PBE run on fluorite-type strontium dichloride [#225] finished: unit-cell volume = 349.9 Å³, number of formula units Z = 4